compound & symmetry & functional & result \\
\hline
titanium niobium oxide TiNbO$_{4}$ & I$\bar{4}$m2 & MACE-MPA-0 (machine-learned potential) & unit cell volume (12 atoms) 150.1 Å³ \\
Na3Mg2TaO6 & C2/m & r²SCAN & volume of the unit cell 262.1 Å³; number of formula units Z 2 \\
bismuth tin selenide Bi$_{2}$SnSe$_{4}$ & R3m & r2SCAN+rVV10 & unit-cell volume (hexagonal axes) 621.6 Å³; number of formula units Z 3; volume per atom 29.60 Å³ \\
Cu$_{3}$CsSTe & Cm & GGA-PBEsol & unit-cell volume 354.4 Å³; number of formula units Z 2 \\